When TiTaVO6 in P4_2nm is calculated with r2SCAN+U, the rms displacement at 298 K (Ti, c) is 0.071 Å, the rms displacement at 298 K (Ti, perpendicular to c) is 0.084 Å, the rms displacement at 298 K (Ta, c) is 0.064 Å, the rms displacement at 298 K (Ta, perpendicular to c) is 0.073 Å, the rms displacement at 298 K (V, c) is 0.055 Å and the rms displacement at 298 K (V, perpendicular to c) is 0.063 Å. When C6H20I4N2O2Pb in P21/c is calculated with r2SCAN+rVV10, the mean Bader charge (N) is -1.13 e, the mean Bader charge (H) is 0.23 e, the mean Bader charge (Pb) is 1.02 e, the mean Bader charge (C) is 0.26 e, the mean Bader charge (O) is -1.18 e and the mean Bader charge (I) is -0.62 e. We ran spin-polarised G0W0 from HSE06 (with PBEsol+U's spin-orbit coupling added) on tetravanadium heptoxide in P-1 (start: HSE06) and found that its band gap by G0W0 from HSE06 with spin-orbit coupling is 1.02 eV, its splitting of the conduction edge between the spins by G0W0 from HSE06 with spin-orbit coupling is 0.51 eV and its margin from the conduction edge up to the lowest empty d level by G0W0 from HSE06 with spin-orbit coupling is 0.00 eV. When LaEr3S6 in P2_1/m (temperature: 300 K) is calculated with r2SCAN meta-GGA, the frequency below which heat is carried (50%) is 42 cm-1 and the frequency below which heat is carried (90%) is 102 cm-1. We ran r2SCAN+rVV10 on amorphous 56.2Al2O3-34.4SiO2-9.4BaO (mol%) (remark: a learned potential made the glass; this method failed its lab check; its conductivities tend to be low) and found that its Allen-Feldman thermal conductivity at 300 K is 1.11 W/(m K) and its thermal diffusivity at 300 K is 0.510 mm²/s. When Nb3V3Al2 in I4mm is calculated with PET-OMat-S (machine-learned potential), the transverse speed of sound in a polycrystal is 2.584 km/s and the elastic Debye temperature is 344.7 K. When C12H18Cl4N2OZn in P-1 is calculated with HSE06 hybrid DFT, the calculated band gap is 5.4 eV. We ran r2SCAN meta-GGA on the (10-11) surface of GdH3 in P63/mmc (ending in Gd over 2 H) and found that its moment within spheres of topmost atoms (Gd) is 6.77 μB. When Fm-3m Pt(100) with a Fm-3m Cu(110) overlayer, lattice match 4 is calculated with r2SCAN+rVV10, the work of separation is 3.89 J/m², the shortest distance across is 2.38 Å and the contact potential is -1.27 eV. We ran r2SCAN+D4 on Ge2TeO6 in P31m and found that its net magnetic moment is 0.0 μB/atom. When HfFeNi4 in F-43m is calculated with r2SCAN meta-GGA, the net magnetic moment is 0.7 μB/atom. When cadmium metatantalate in C2/m is calculated with r2SCAN meta-GGA, the hole mass (harmonic mean over directions) is 1.187 m_e.